Computed values

| formula | space group | case | theory | remark | result |
|---|---|---|---|---|---|
| CdCu2GeS2Se2 | C2, #5 | copper vacancy (VCu), growth conditions giving the lowest defect formation energy | r²SCAN with HSE06 band edges | - | defect formation energy ΔHD,q (q = 0, EF = EV) 0.88 eV; defect formation energy ΔHD,q (q = -1, EF = EV) 0.93 eV |
| Cu2CdSiSe4 | Pmn21 | Cu on Cd's site, in the growth that favours it most | r²SCAN with HSE06 band edges | - | defect formation energy ΔHD,q (q = 0, EF = EV) 0.81 eV; defect formation energy ΔHD,q (q = -1, EF = EV) 0.88 eV |
| Cu2GeHgS2Se2 | C2, #5 | promethium incorporated on the mercury sublattice (PmHg), growth conditions giving the lowest defect formation energy | r²SCAN with HSE06 band edges | - | defect formation energy ΔHD,q (q = +1, EF = EV) 0.83 eV; defect formation energy ΔHD,q (q = 0, EF = EV) 1.58 eV |
| SrCa2O3 | P-3m1 | La on Ca's site, in the growth that favours it most | r²SCAN with HSE06 band edges | further charges may be stable | defect formation energy ΔHD,q (q = +1, EF = EV) -3.90 eV; defect formation energy ΔHD,q (q = 0, EF = EV) 1.07 eV |
| BiIn2Se4 | P4/nnc | Sb on Se's site, in the growth that favours it most | r²SCAN+rVV10 with HSE06 band edges | - | defect formation energy ΔHD,q (q = +3, EF = EV) 0.00 eV; defect formation energy ΔHD,q (q = +2, EF = EV) 0.36 eV; defect formation energy ΔHD,q (q = +1, EF = EV) 0.74 eV; defect formation energy ΔHD,q (q = 0, EF = EV) 1.15 eV; defect formation energy ΔHD,q (q = -1, EF = EV) 1.93 eV |
| B2Ba2CaO6 | C2/m, #12 | silicon incorporated on the boron sublattice (SiB), growth conditions giving the lowest defect formation energy | r²SCAN with HSE06 band edges | - | defect formation energy ΔHD,q (q = +1, EF = EV) -1.34 eV; defect formation energy ΔHD,q (q = 0, EF = EV) 2.25 eV; defect formation energy ΔHD,q (q = -1, EF = EV) 6.05 eV |
| Cu2CdSiSeS3 | Cm | Si vacancy, in the growth that favours it most | r²SCAN with HSE06 band edges | - | defect formation energy ΔHD,q (q = -4, EF = EV) 10.30 eV |
| CoGeTe | Pbca, #61 | cobalt vacancy (VCo), growth conditions giving the lowest defect formation energy | r²SCAN with HSE06 band edges | - | defect formation energy ΔHD,q (q = +1, EF = EV) 1.55 eV; defect formation energy ΔHD,q (q = 0, EF = EV) 1.86 eV; defect formation energy ΔHD,q (q = -1, EF = EV) 3.01 eV |